AlY<sub>2</sub>Li<sub>3</sub>N<sub>4</sub> in P-3m1, No. 164 by r2SCAN meta-GGA → crystallographic density D<sub>x</sub> 4.14 g cm⁻³, decomposition energy (negative if stable) 100 meV/atom, cohesive energy E<sub>c</sub> 4.85 eV/atom
amorphous tin indium aluminum oxide (In/(Sn+In+Al) = 0.33, Al/(Sn+In+Al) = 0.26) by r2SCAN+rVV10 (remark: a learned potential made the glass) → dens. 6.071 g cm⁻³, elastic modulus (E) 131.601 GPa, ⟨CN_cation⟩ 5.565, bond length averaged over all bonds 2.043 Å, energy of formation -2.113 eV/atom
orthorhombic SnSe in Pnma, No. 62 by rev-vdW-DF2 → crystallographic density D<sub>x</sub> 6.02 g cm⁻³ [expt.: density = 6.18 g/cm³ (theoretical (fully dense) density)]
Sc<sub>2</sub>Y<sub>3</sub>Sb<sub>3</sub> in P6<sub>3</sub>/mcm, No. 193 by r2SCAN meta-GGA → crystallographic density D<sub>x</sub> 5.85 g cm⁻³, decomposition energy (negative if stable) 41 meV/atom, cohesive energy E<sub>c</sub> 4.57 eV/atom, electronic density of states at the Fermi level N(E<sub>F</sub>) 0.588 per eV per atom
SrCaLa2Sb2Te2 in I4/mmm by r2SCAN meta-GGA → crystallographic density D<sub>x</sub> 5.32 g cm⁻³, decomposition energy (negative if stable) 42 meV/atom, cohesive energy E<sub>c</sub> 4.39 eV/atom
CuTa in P4/mmm, No. 123 by r2SCAN meta-GGA → crystallographic density D<sub>x</sub> 13.70 g cm⁻³, average distance from each atom to its closest neighbor 2.748 Å, unit cell dimension a 2.775 Å, cell parameter along the c axis 3.848 Å, average Cu-site bond length (14 nearest neighbors) 2.913 Å
PtBeS<sub>2</sub> in P4<sub>2</sub>/mmc, No. 131 by DFT (PBEsol) → crystallographic density D<sub>x</sub> 6.86 g cm⁻³, decomposition energy (negative if stable) 47 meV/atom
Ga<sub>2</sub>Ca<sub>5</sub>Si in I4/mcm, No. 140 by r2SCAN meta-GGA → crystallographic density D<sub>x</sub> 2.71 g cm⁻³